DFT results

Task: estimate the HSE06 result for Fe3Ni2 (P4/mmm, no. 123) (remark: doubtful: it relaxed to a cell whose proportions differ from the given one's by over 8%).
Answer: conventional cell volume 120.8 Å³ and number of atoms in the cell 10

Q: What does PBE0 give for scheelite-type CaZnF4?
A: The cell volume (24 atoms) is 311.0 Å³ and the volume per atom is 12.96 Å³.

Task: estimate the EAM (force field) result for Ni2PtPd (P4/mmm).
Answer: conventional cell volume (Z = 1) 51.05 Å³ and volume per atom 12.76 Å³

Q: What does r2SCAN give for V4W5 (C2/m, no. 12)?
A: The unit cell volume is 264.7 Å³, the number of atoms in the cell is 18 and the volume per atom is 14.71 Å³.

Task: estimate the MACE-MPA-0+D3(BJ) (machine-learned potential) result for Zr3HfO8 (P-4m2, no. 115).
Answer: unit cell volume (12 atoms) 137.0 Å³

Q: What does r2SCAN0 give for Mg3Cd (P63/mmc, no. 194)?
A: The unit cell volume is 171.3 Å³, the number of formula units Z is 2 and the volume per atom is 21.41 Å³.

Q: What does r2SCAN give for Pa2CrSi2 (Cmmm, no. 65)?
A: The conventional cell volume is 199.5 Å³ and the number of atoms in the cell is 10.

Task: estimate the r2SCAN result for Sr2YTaO6 (R-3).
Answer: cell volume V (hexagonal axes) 424.8 Å³, number of atoms in the cell 30 and volume per atom 14.16 Å³

Q: What does PET-OMat-S (machine-learned potential) give for TaMnPd6 (P4/mmm, no. 123)?
A: The cell volume V is 122.5 Å³, the number of atoms in the cell is 8 and the volume per atom is 15.32 Å³.

Task: estimate the r2SCAN result for TlRh5S8 (C2/m, no. 12).
Answer: unit-cell volume 523.0 Å³ and number of formula units Z 2

Q: What does PBE0 give for BaSn2S5 (Pccn, no. 56)?
A: The unit cell volume (32 atoms) is 834.2 Å³.

Task: estimate the PBEsol result for InGaAlP3 (P3m1, no. 156).
Answer: unit cell volume (6 atoms) 131.5 Å³

Q: What does PBEsol give for rock-salt strontium sulphide (Fm-3m, no. 225)?
A: The cell volume V (Z = 4) is 212.6 Å³.

Task: estimate the MACE-MPA-0 (machine-learned potential) result for YTlGe (Cmcm, no. 63).
Answer: unit cell volume (Z = 4) 297.2 Å³ and volume per atom 24.76 Å³

Task: estimate the PBE+D3(BJ) result for CaGe (Cmcm).
Answer: cell volume 192.9 Å³ and number of formula units Z 4

Q: What does r2SCAN+SOC give for Mo4Ag (I4/m)?
A: The unit-cell volume (10 atoms) is 159.7 Å³.

Q: What does r2SCAN give for Ni5AgCu4Sb2 (Cm, no. 8)?
A: The unit cell volume is 311.5 Å³ and the number of formula units Z is 2.

Q: What does PET-OMat-S (machine-learned potential) give for CoCu (Cmmm, no. 65)?
A: The volume of the conventional unit cell is 45.80 Å³ and the number of atoms in the cell is 4.

Q: What does HSE06 give for tetragonal lanthanum oxyfluoride (P4/nmm, no. 129)?
A: The unit cell volume is 96.58 Å³ and the number of atoms in the cell is 6.

Task: estimate the PBEsol result for Ti6Pb2O (P-3m1, no. 164).
Answer: unit cell volume (Z = 1) 145.2 Å³

Task: estimate the r2SCAN+SOC result for Y2AsBi (P4/nmm).
Answer: unit cell volume (Z = 2) 258.1 Å³

Q: What does r2SCAN give for BaRh (R-3m)?
A: The cell volume V (hexagonal axes, Z = 6) is 437.9 Å³.

Task: estimate the r2SCAN result for Sr3Ga4Al3Ge16 (P-43n).
Answer: volume of the conventional unit cell (Z = 2) 1228 Å³

Q: What does r2SCAN give for TaNb (Pm-3m, no. 221)?
A: The unit cell volume is 36.07 Å³ and the number of formula units Z is 1.